DFT (r2SCAN) gives AuGeSiP$_{3}$ [No. 8] a mean vibrational frequency of 250 cm-1, a Debye temperature from the mean phonon frequency of 480 K, a max. phononic bandgap width of 37 cm-1, a phonon zero-point energy E$_{ZP}$ of 46.6 meV/atom and a gravimetric heat capacity at constant volume (298 K) of 0.331 J/(g K).